Calculated properties

formula  space group  theory  result
C18H18Eu2N2O22  P-1, No. 2  r2SCAN+rVV10  electron mass (at 3° from b) 9.3 m_e
K7O2ICl2  I4/mmm, No. 139  r2SCAN+rVV10  electron mass (in the ab plane) 0.49 m_e; electron mass (along c) 0.71 m_e